{"compound": "CaNb2O6", "space_group": "C2/m", "system": "(0 1 0) slab, outermost layer CaNb2O6, subsurface CaNb2O6, from the bulk band edges", "method": "HSE06 hybrid DFT", "E_vac − E_VBM [eV]": 7.88}
{"compound": "MgHg6Se5Te2", "space_group": "R3m", "system": "-2.4% biaxial strain in the (0001) plane", "method": "r2SCAN meta-GGA", "frequency of the lowest Γ-point optical mode (negative values denote imaginary frequencies) [1/cm]": 12.71}
{"compound": "C12H26Cl2N6O12Pd", "space_group": "P-1", "method": "r²SCAN+rVV10", "average partial charge on nitrogen by Bader partitioning [e]": -0.55, "average partial charge on hydrogen by Bader partitioning [e]": 0.14, "average partial charge on palladium by Bader partitioning [e]": 0.74, "average partial charge on carbon by Bader partitioning [e]": 0.23, "average partial charge on oxygen by Bader partitioning [e]": -0.86, "average partial charge on chlorine by Bader partitioning [e]": 3.30}
{"compound": "HoAl3", "space_group": "Pm-3m", "system": "(110) surface, ending in half a plane of Al over HoAl", "method": "r2SCAN meta-GGA", "azimuthally averaged tensile surface stress [N/m]": 0.2}
{"compound": "Sb2AsSe2", "space_group": "C2/m", "method": "r²SCAN+SOC", "remark": "The undoped crystal's own electrons and holes change the coefficient by 10 μV/K or more up to 10¹⁹ per cm³ at 300 K, up to 10¹⁹ at 600 K and up to 10²⁰ at 900 K, and the second set's often at heavier doping and lower temperature too. Those values, of which some even have their sign reversed, hang on the gap, and on giving electrons and holes the same relaxation time. r2SCAN usually makes a gap too narrow. HSE06 gives these bands a gap of 0.29 eV", "smallest eigenvalue of the σ/τ tensor at zero doping and 300 K [×10¹⁸ per Ω m s]": 0.060, "smallest eigenvalue of the σ/τ tensor at zero doping and 600 K [×10¹⁸ per Ω m s]": 0.51, "smallest eigenvalue of the σ/τ tensor at zero doping and 900 K [×10¹⁸ per Ω m s]": 1.6}
{"compound": "As4O2Se3S", "space_group": "P1", "method": "rVV10", "bulk elastic modulus [GPa]": 21}
{"compound": "LuNiSn4", "space_group": "Cmmm", "method": "r2SCAN meta-GGA", "net spin moment [μB per atom]": 0.00}
{"compound": "Al2SiTe", "space_group": "I-42d", "method": "DFT-LDA", "frequency of the lowest Γ-point optical mode (negative values denote imaginary frequencies) [1/cm]": 69.99}